DFT results

When L10 PdZn (P4/mmm) is calculated with r²SCAN, the r2SCAN plasma frequency is 7.43 eV, the ρ(300 K) for 8 nm × 8 nm wire from r2SCAN is 12.1 μΩ·cm, the phonon-limited resistivity at 77 K from the Ziman formula (r2SCAN) is 0.71 μΩ·cm, the temperature coefficient of the phonon-limited resistivity at room temperature in r2SCAN is 0.35 % per K, the electron mean free time in the Drude model at room temperature is 22.8 fs and the resistivity anisotropy ρ_max/ρ_min (r2SCAN) is 1.85.